Computed values

1. ordered GaSe₀.₇₅S₀.₂₅ (Cm, No. 8), ultrathin sheet, 2L: PET-OMat-S+D3(BJ) (machine-learned potential) energy of cleavage 0.31 J m-2
2. GeAsSe (Pnna, No. 52), ultrathin sheet, 2L: PET-OMAD-S+D3(BJ) (machine-learned potential) energy of cleavage 0.58 J m-2